{"compound": "tetragonal Zn2Ir2CoFeTa2", "space_group": "P-4m2", "method": "r2SCAN meta-GGA", "slope of ln(magnetic moment) vs. ln(volume)": 2.86, "modulus of hydrostatic compression [GPa]": 207}
{"compound": "tetragonal YbOs2Si2 (ytterbium osmium silicide)", "space_group": "I4/mmm", "method": "r2SCAN meta-GGA", "slope of ln(magnetic moment) vs. ln(volume)": -0.43, "modulus of hydrostatic compression [GPa]": 162}
{"compound": "trigonal BaFeIrO6 (barium iron iridium oxide)", "space_group": "P312", "method": "r2SCAN+U", "slope of ln(magnetic moment) vs. ln(volume)": 0.30, "modulus of hydrostatic compression [GPa]": 77.1}
{"compound": "orthorhombic Fe-Ir compound Fe5Ir7", "space_group": "Cmmm", "method": "r2SCAN meta-GGA", "slope of ln(magnetic moment) vs. ln(volume)": 0.94, "modulus of hydrostatic compression [GPa]": 261}
{"compound": "tetragonal Fe-Zn compound FeZn8", "space_group": "I4/mmm", "method": "r2SCAN meta-GGA", "slope of ln(magnetic moment) vs. ln(volume)": 0.98, "modulus of hydrostatic compression [GPa]": 102}
{"compound": "trigonal Hf2TiAs3 (hafnium titanium arsenide)", "space_group": "P-3m1", "method": "r2SCAN meta-GGA", "slope of ln(magnetic moment) vs. ln(volume)": 4.33, "modulus of hydrostatic compression [GPa]": 116}
{"compound": "Cr2PdPt6", "space_group": "C2/m", "method": "r2SCAN meta-GGA", "slope of ln(magnetic moment) vs. ln(volume)": 0.85, "modulus of hydrostatic compression [GPa]": 224}
{"compound": "orthorhombic V-Al compound VAl", "space_group": "Cmmm", "method": "r2SCAN meta-GGA", "slope of ln(magnetic moment) vs. ln(volume)": 3.11, "modulus of hydrostatic compression [GPa]": 111}
{"compound": "trigonal Sr3MgIr2O9 (strontium magnesium iridium oxide)", "space_group": "P-3m1", "method": "r2SCAN meta-GGA", "slope of ln(magnetic moment) vs. ln(volume)": 0.26, "modulus of hydrostatic compression [GPa]": 159}
{"compound": "orthorhombic SrF3 (strontium fluoride)", "space_group": "Cmcm", "method": "r2SCAN meta-GGA", "slope of ln(magnetic moment) vs. ln(volume)": 0.11, "modulus of hydrostatic compression [GPa]": 61.0}
{"compound": "tetragonal Tb-Al compound Tb3Al2", "space_group": "P42/mnm", "method": "r2SCAN meta-GGA", "remark": "4f moments left out", "slope of ln(magnetic moment) vs. ln(volume)": 0.46, "modulus of hydrostatic compression [GPa]": 61.1}
{"compound": "trigonal Ni-Au compound Ni7Au2", "space_group": "P-31m", "method": "r2SCAN meta-GGA", "slope of ln(magnetic moment) vs. ln(volume)": 1.11}
{"compound": "monoclinic CrNb2Te4 (chromium niobium telluride)", "space_group": "C2/m", "method": "r2SCAN meta-GGA", "slope of ln(magnetic moment) vs. ln(volume)": 0.64, "modulus of hydrostatic compression [GPa]": 62.8}
{"compound": "monoclinic FeSb3P4O16", "space_group": "Pm", "method": "r2SCAN+U", "slope of ln(magnetic moment) vs. ln(volume)": 0.01, "modulus of hydrostatic compression [GPa]": 36.6}
{"compound": "hexagonal Y-Mn-Sn compound YMn6Sn6", "space_group": "P6/mmm", "method": "r2SCAN meta-GGA", "slope of ln(magnetic moment) vs. ln(volume)": 0.75, "modulus of hydrostatic compression [GPa]": 57.1}
{"compound": "Y2GaSi", "space_group": "Amm2", "method": "r2SCAN meta-GGA", "slope of ln(magnetic moment) vs. ln(volume)": -0.31, "modulus of hydrostatic compression [GPa]": 82.2}
{"compound": "orthorhombic Ni-Pt-Sn compound Ni5Pt6Sn", "space_group": "Immm", "method": "r2SCAN meta-GGA", "slope of ln(magnetic moment) vs. ln(volume)": 1.44, "modulus of hydrostatic compression [GPa]": 209}
{"compound": "V3CoRh2", "space_group": "Cmmm", "method": "r2SCAN meta-GGA", "slope of ln(magnetic moment) vs. ln(volume)": 4.80, "modulus of hydrostatic compression [GPa]": 210}
{"compound": "hexagonal La-Y-In compound LaYIn", "space_group": "P63/mmc", "method": "r2SCAN meta-GGA", "slope of ln(magnetic moment) vs. ln(volume)": 0.43, "modulus of hydrostatic compression [GPa]": 46.1}
{"compound": "rhombohedral Co-Pd compound Co2Pd3", "space_group": "R-3m", "method": "r2SCAN meta-GGA", "slope of ln(magnetic moment) vs. ln(volume)": 0.08, "modulus of hydrostatic compression [GPa]": 176}
{"compound": "orthorhombic Mn2Si2O7", "space_group": "Cmcm", "method": "r2SCAN+U", "slope of ln(magnetic moment) vs. ln(volume)": 0.11, "modulus of hydrostatic compression [GPa]": 86.7}
{"compound": "Y3Co4Ga2", "space_group": "C2/m", "method": "r2SCAN meta-GGA", "slope of ln(magnetic moment) vs. ln(volume)": 1.18, "modulus of hydrostatic compression [GPa]": 90.2}
{"compound": "NbSe2", "space_group": "P63/mmc", "method": "r2SCAN+rVV10", "slope of ln(magnetic moment) vs. ln(volume)": 2.17, "modulus of hydrostatic compression [GPa]": 36.3}
{"compound": "ThCr2Si2-type Co2LaSi2", "method": "r2SCAN meta-GGA", "slope of ln(magnetic moment) vs. ln(volume)": 3.32, "modulus of hydrostatic compression [GPa]": 106}
{"compound": "tetragonal Mo-Mn-Ir compound MoMnIr2", "space_group": "P4/mmm", "method": "r2SCAN meta-GGA", "slope of ln(magnetic moment) vs. ln(volume)": 2.06, "modulus of hydrostatic compression [GPa]": 259}
{"compound": "tetragonal Mn2AlSi (manganese aluminum silicide)", "space_group": "I4/mmm", "method": "r2SCAN meta-GGA", "slope of ln(magnetic moment) vs. ln(volume)": 1.13, "modulus of hydrostatic compression [GPa]": 118}
{"compound": "cubic V-Co-Ir-Al compound VCoIrAl", "space_group": "F-43m", "method": "r2SCAN meta-GGA", "slope of ln(magnetic moment) vs. ln(volume)": 0.23, "modulus of hydrostatic compression [GPa]": 226}
{"compound": "monoclinic Ba-Ni-Cu compound BaNiCu", "space_group": "P21/m", "method": "r2SCAN+rVV10", "slope of ln(magnetic moment) vs. ln(volume)": -0.18, "modulus of hydrostatic compression [GPa]": 20.8}
{"compound": "CrNi5Cu2", "space_group": "I4/mmm", "method": "r2SCAN meta-GGA", "slope of ln(magnetic moment) vs. ln(volume)": 1.35, "modulus of hydrostatic compression [GPa]": 193}
{"compound": "rhombohedral Y-Mg-Zr-Ir compound YMgZr2Ir4", "space_group": "R-3m", "method": "r2SCAN meta-GGA", "slope of ln(magnetic moment) vs. ln(volume)": 3.59, "modulus of hydrostatic compression [GPa]": 176}
{"compound": "RuRh2Pt6", "space_group": "C2/m", "method": "r2SCAN meta-GGA", "slope of ln(magnetic moment) vs. ln(volume)": 13.8, "modulus of hydrostatic compression [GPa]": 255}
{"compound": "orthorhombic V-Au-Sn compound V6AuSn", "space_group": "Amm2", "method": "r2SCAN meta-GGA", "slope of ln(magnetic moment) vs. ln(volume)": 2.48, "modulus of hydrostatic compression [GPa]": 137}